[HSE06] Ga2O3 in Cmc21: cell volume (20 atoms) = 290.8 Å³
[r2SCAN] Zr8Pt in I4/mmm, No. 139: cell volume V (Z = 2) = 391.5 Å³